Computed values

La<sub>3</sub>ScSe<sub>6</sub> (space group #148) by DD-RSH-CAM with spin-orbit coupling => calculated DD-RSH-CAM minimum direct gap minus fundamental gap 0.13 eV
MgSnAsP (space group I212121) by DD-RSH-CAM with spin-orbit coupling => calculated DD-RSH-CAM minimum direct gap minus fundamental gap 0.00 eV